Calculated properties

r2SCAN with HSE06 band edges predicts that a F-for-O substitution in ZrP2O7 (Pnnm, #58) (8h site at (0.2, 0.93, 0.27)) (remark: The perfect crystal gains by a distortion that a defect or a carrier set off in another calculation, so it is probably unstable at 0 K, and these numbers are for the undistorted form) has a (−1/+1) defect level above the top of the valence band of 4.00 eV and a (−1/+1) defect level below the bottom of the conduction band of 2.07 eV.